Q: What does r2SCAN give for tetragonal La2ScAg2 (P4/mbm)?
A: The per-atom electron population of the occupied La(5d) states is 2.5, the mean energy of the filled lanthanum 5d states measured from the Fermi level is -1.45 eV, the per-atom electron population of the occupied La(4f) states is 0.1, the mean energy of the filled lanthanum 4f states measured from the Fermi level is -1.38 eV, the per-atom electron population of the occupied Sc(3d) states is 1.5 and the mean energy of the filled scandium 3d states measured from the Fermi level is -0.75 eV.

Q: What does LC-ωPBE give for NaTlAu2I4 (I222)?
A: The mean atomic volume is 38.1 Å^3/atom.

Q: What does r2SCAN give for orthorhombic Ca2Mg5Ag5 (Pmmm)?
A: The formation energy per atom is -0.19 eV atom⁻¹.

Q: What does r2SCAN give for cubic Cu3MnS4 (P-43m)?
A: The formation energy per atom is -0.46 eV atom⁻¹.

Q: What does LAK give for Heusler Mn2VAl (Fm-3m)?
A: The mean atomic volume is 14.7 Å^3/atom.

Task: estimate the PET-OMAD-S (machine-learned potential) result for Ti2TaBi (P4/mmm).
Answer: compression modulus 113 GPa

Task: estimate the r2SCAN result for tetragonal Sc8GaS4 (I4/m).
Answer: ε′(633 nm) -0.01 and Im(ε) at 633 nm 13

Q: What does r2SCAN+rVV10 give for monoclinic C10H12N2O10Zn2 (P21/c)?
A: The mean Bader basin volume V_Bader of N is 13.9 Å3, the mean Bader basin volume V_Bader of H is 4.2 Å3, the mean Bader basin volume V_Bader of Zn is 9.0 Å3, the mean Bader basin volume V_Bader of C is 8.0 Å3 and the mean Bader basin volume V_Bader of O is 15.8 Å3.

Task: estimate the r2SCAN with spin–orbit coupling result for electrons in AgGaTe2 (P-4m2) (remark: The undoped crystal's own electrons and holes change the coefficient by 10 μV/K or more up to 10¹⁸ per cm³ at 300 K, up to 10¹⁹ at 600 K and up to 10¹⁹ at 900 K, and the second set's often at heavier doping and lower temperature too. Those values hang on the gap, and on giving electrons and holes the same relaxation time. r2SCAN usually makes a gap too narrow. HSE06 gives these bands a gap of 0.31 eV).
Answer: maximum PF/τ at 300 K with a Seebeck coefficient of at least 100 μV/K in magnitude 4.1 ×10¹⁰ W/(m K² s), maximum PF/τ at 600 K with a Seebeck coefficient of at least 100 μV/K in magnitude 13 ×10¹⁰ W/(m K² s) and maximum PF/τ at 900 K with a Seebeck coefficient of at least 100 μV/K in magnitude 29 ×10¹⁰ W/(m K² s)

Q: What does r2SCAN give for triclinic DyWO4Br (P-1)?
A: The second-order elastic constant C11 is 91.1 GPa, the second-order elastic constant C12 is 17.3 GPa, the second-order elastic constant C13 is 38.0 GPa, the second-order elastic constant C22 is 129 GPa, the second-order elastic constant C23 is 22.9 GPa and the second-order elastic constant C33 is 118 GPa.

Task: estimate the r2SCAN result for trigonal V4Au2CN (P-3m1).
Answer: reflectance (λ = 450 nm) 54 %, reflectance (λ = 550 nm) 63 %, reflectance (λ = 633 nm) 62 % and reflectance (λ = 650 nm) 60 %

Q: What does PBEsol give for orthorhombic In3Ga2AlSb6 (Pmm2)?
A: The lowest optical-branch frequency at the BZ center (negative for an imaginary mode) is 31.60 cm^-1, the mean phonon thermal conductivity κph at a temperature of 300 K is 8.884 W/mK and the orientation-averaged phonon thermal conductivity at 300 K for isotopically pure material is 8.943 W/mK.